Simulation summary

We ran DFT-r2SCAN on intermetallic RuIrNi₂Al₄ (Pmm2, orthorhombic) (+1.5% (001) biaxial strain) and found that its energy relative to the unstrained cell is 6.691 meV/atom and its mean in-plane stress, positive in tension is 5.519 GPa.

We ran DFT-r2SCAN on Ge₇Si₉ (Pm, monoclinic) and found that its electrons per atom (filled shells, Ge 4s) is 1.3, its band centre from the valence band top (filled shells, Ge 4s) is -9.35 eV, its electrons per atom (filled shells, Ge 4p) is 2.8, its band centre from the valence band top (filled shells, Ge 4p) is -3.68 eV, its electrons per atom (filled shells, Si 3p) is 2.7 and its band centre from the valence band top (filled shells, Si 3p) is -3.88 eV.

We ran DFT-r2SCAN on intermetallic Ag₃Zn (P4/mmm, tetragonal) and found that its interband ε2 (3 eV) is 4.1 and its interband ε2 (5 eV) is 3.6.

We ran DFT-PBEsol on Cd₃Zn₂STe₄ (Cm, monoclinic) and found that its lowest optical phonon at the zone centre (negative if imaginary) is 31.88 cm⁻¹.